Simulation summary

[r2SCAN+rVV10] BiCdSrBaAs (Cmc2_1): heat of formation = -1.06 eV atom⁻¹
[TPSS] Pd3YbB2 (P6/mmm): heat of formation = -0.44 eV atom⁻¹
[r2SCAN+rVV10] C22H22CuN8O4 (P-1): heat of formation = -0.13 eV atom⁻¹
[r2SCAN+rVV10] SnCaS3 (P2_1/c): heat of formation = -1.20 eV atom⁻¹